Calculations on N6 Zr5 [C2/m, No. 12] with DFT-r2SCAN yield a ⟨q_Bader⟩(Zr) of 2.19 e and a ⟨q_Bader⟩(N) of -1.83 e.
Calculations on As1 P1 Te2 Y4 [P2/m, No. 10] with r2SCAN+rVV10 yield a ⟨q_Bader⟩(Y) of 1.74 e, a ⟨q_Bader⟩(As) of -2.00 e, a ⟨q_Bader⟩(P) of -2.11 e and a ⟨q_Bader⟩(Te) of -1.43 e.
With DFT-r2SCAN, we obtain for Ag1 Pd6 Zn1 [C2/m, No. 12] a ⟨q_Bader⟩(Pd) of -0.12 e, a ⟨q_Bader⟩(Ag) of 0.14 e and a ⟨q_Bader⟩(Zn) of 0.58 e.
With r2SCAN+rVV10, we obtain for ordered Ta0.5Nb0.5S2 [Pm, No. 6] a ⟨q_Bader⟩(Ta) of 1.89 e, a ⟨q_Bader⟩(Nb) of 1.71 e and a ⟨q_Bader⟩(S) of -0.90 e.
With r2SCAN+rVV10, we obtain for Cs2 K1 O3 Tl1 [C2/m, No. 12] a ⟨q_Bader⟩(Cs) of 0.81 e, a ⟨q_Bader⟩(K) of 0.81 e, a ⟨q_Bader⟩(Tl) of 1.27 e and a ⟨q_Bader⟩(O) of -1.23 e.
Calculations on Gd1 Na1 S4 Si1 [P21, No. 4] with DFT-r2SCAN yield a ⟨q_Bader⟩(Na) of 0.89 e, a ⟨q_Bader⟩(Gd) of 1.96 e, a ⟨q_Bader⟩(Si) of 2.71 e and a ⟨q_Bader⟩(S) of -1.39 e.
With DFT-r2SCAN, we obtain for Ir2 Pd1 Rh1 [R-3m, No. 166] a ⟨q_Bader⟩(Rh) of 0.14 e, a ⟨q_Bader⟩(Ir) of -0.09 e and a ⟨q_Bader⟩(Pd) of 0.03 e.
With r2SCAN+rVV10, we obtain for kawazulite (Bi2Te2Se) a ⟨q_Bader⟩(Bi) of 0.88 e, a ⟨q_Bader⟩(Te) of -0.44 e and a ⟨q_Bader⟩(Se) of -0.88 e.